Computed values

MgCdTeS (P3m1); r2SCAN+rVV10; conventional cell volume 113.7 Å³; number of atoms in the cell 4
Zn6S5Se (Pmm2); PBEsol; conventional cell volume 236.5 Å³; number of formula units Z 1
Ag3Li4Rh (R-3m); PET-MAD-S 1.6 (machine-learned potential); conventional cell volume (hexagonal axes) 343.4 Å³; number of formula units Z 3
CdH2O4Ti (Pm); PBEsol; conventional cell volume 75.13 Å³; number of atoms in the cell 8